Simulation summary

Calculations on Yb2SbI [R-3m] with r2SCAN+rVV10 yield a volume of the unit cell (hexagonal axes) of 380.5 Å³ and a number of atoms in the cell of 12.
With PBE+U, we obtain for Cu2F6Mn [P21/c] a unit cell volume of 225.5 Å³ and a number of formula units Z of 2.